Simulation summary

Within r2SCAN, PtNa2O2 in Immm, #71 is found to have a volume of the unit cell (Z = 2) of 135.2 Å³.
HfZr3V4Sn4 in Amm2 was studied in r2SCAN, where its volume of the conventional unit cell equals 467.5 Å³ and its number of formula units Z equals 2.
LuScPdB3C3Bi in R3, #146 was studied in r2SCAN, where its unit cell volume (hexagonal axes, Z = 3) equals 436.2 Å³.
Within r2SCAN+rVV10, CrSeS in P-3m1, #164 is found to have a conventional cell volume of 112.1 Å³ and a number of atoms in the cell of 6.
SnSiO4 in P-3m1 was studied in rigid-ion Morse (force field), where its cell volume equals 267.3 Å³ and its number of atoms in the cell equals 12.
ZnCuYMg in F-43m, #216 was studied in LDA, where its unit cell volume (Z = 4) equals 282.3 Å³.
Within LDA, UPt2In in Fm-3m (remark: not the ground state) is found to have a volume of the unit cell of 300.0 Å³ and a number of atoms in the cell of 16.
Within r2SCAN, wurtzite BP is found to have a volume of the conventional unit cell of 46.73 Å³, a number of formula units Z of 2 and a volume per atom of 11.68 Å³.
Within r2SCAN+rVV10, InAuI4 in I-4, #82 is found to have a unit-cell volume (Z = 2) of 466.9 Å³ and a volume per atom of 38.91 Å³.
NiHfSc in P4/nmm, #129 was studied in r2SCAN+rVV10, where its volume of the conventional unit cell equals 116.3 Å³ and its number of atoms in the cell equals 6.
Within PBE, Zr6LaS8 in R-3, #148 is found to have a cell volume (hexagonal axes, Z = 3) of 1018 Å³.
Ba16AsP7O24N8 in Cm, #8 was studied in r2SCANh, where its unit cell volume (Z = 2) equals 1805 Å³.
Within PBEsol, CdRbCO3F in P-6m2, #187 is found to have a volume of the conventional unit cell of 102.0 Å³ and a number of formula units Z of 1.
Be4CsAs3 in P4/mmm, #123 was studied in HSE06, where its unit cell volume (Z = 1) equals 149.7 Å³ and its volume per atom equals 18.71 Å³.
Within r2SCAN+U, BaCo2P2O8 in P-3, #147 is found to have a cell volume (13 atoms) of 200.3 Å³.
RhIr3Ti4Sb4 in P-43m, #215 was studied in r2SCAN, where its unit cell volume (Z = 1) equals 230.6 Å³ and its volume per atom equals 19.22 Å³.
Sc2PbSe4 in Pnma, #62 was studied in r2SCAN+rVV10, where its unit-cell volume equals 683.8 Å³, its number of atoms in the cell equals 28 and its volume per atom equals 24.42 Å³.
Within PET-MAD-S 1.6 (machine-learned potential), GaNa2LuS4 in I-4, #82 is found to have a volume of the unit cell (Z = 2) of 412.1 Å³.
Hf4Cr3N7 in C2/m was studied in SevenNet-l3i5 (machine-learned potential), where its cell volume V (28 atoms) equals 297.7 Å³ and its volume per atom equals 10.63 Å³.
CoB in Pnma, #62 was studied in PET-OMat-S (machine-learned potential), where its unit cell volume equals 62.14 Å³ and its number of formula units Z equals 4.
Within r2SCAN, NbCrN2 in P63/mmc, #194 is found to have a unit-cell volume (8 atoms) of 78.56 Å³.
BiInLaAs in P21/m, #11 was studied in r2SCAN+rVV10, where its conventional cell volume (8 atoms) equals 225.2 Å³ and its volume per atom equals 28.15 Å³.
Within PET-OMat-S (machine-learned potential), WMoNa4O8 in F-43m, #216 is found to have a cell volume V of 789.4 Å³ and a number of formula units Z of 4.
ZnSn4Te5 in I4, #79 was studied in HISS, where its unit-cell volume equals 622.0 Å³ and its number of formula units Z equals 2.